Calculated properties

formula & space group & method & result \\
\hline
ZnMn$_{2}$C & R3m & DFT (r2SCAN) & volume of the unit cell (hexagonal axes) 136.8 Å³; number of atoms in the cell 12 \\
CaSb & Fm$\bar{3}$m & DFT (r2SCAN) & volume of the unit cell 261.9 Å³; number of formula units Z 4 \\
VLi$_{2}$I$_{3}$F & Immm & HSEsol & volume of the unit cell (14 atoms) 359.3 Å³ \\
FeAl$_{3}$Co$_{4}$ & Im$\bar{3}$m & EAM (force field) & volume of the unit cell (Z = 2) 200.3 Å³; volume per atom 12.52 Å³ \\
Co2Pt & I4/mmm & MACE-MPA-0 (machine-learned potential) & volume of the unit cell (6 atoms) 76.32 Å³; volume per atom 12.72 Å³ \\
NpNi$_{2}$K$_{2}$Se$_{4}$ & C2/m & DFT (r2SCAN) & volume of the unit cell 449.8 Å³; number of formula units Z 2 \\
La$_{3}$GeC & Pmc2$_{1}$ & DFT (r2SCAN) & volume of the unit cell 269.6 Å³; number of atoms in the cell 10; volume per atom 26.96 Å³ \\
ordered In$_{0.125}$Sc$_{0.875}$N & R$\bar{3}$m & DFT (r2SCAN) & volume of the unit cell (hexagonal axes) 557.8 Å³; number of atoms in the cell 48; volume per atom 11.62 Å³ \\
AlGa$_{6}$P$_{6}$Sb & R3m & PET-MAD-S 1.6 (machine-learned potential) & volume of the unit cell (hexagonal axes) 897.6 Å³; number of formula units Z 3 \\
MgZn2SeTe2 & Imm2 & PET-OMat-S (machine-learned potential) & volume of the unit cell (12 atoms) 346.5 Å³ \\
SnIn$_{2}$Cd$_{2}$Hg$_{2}$Cu$_{2}$S$_{9}$ & P1 & r2SCAN+rVV10 & volume of the unit cell 1691 Å³; number of formula units Z 4 \\
MgRb$_{2}$Po$_{2}$ & Ibam & r2SCAN+rVV10 & volume of the unit cell (20 atoms) 856.0 Å³ \\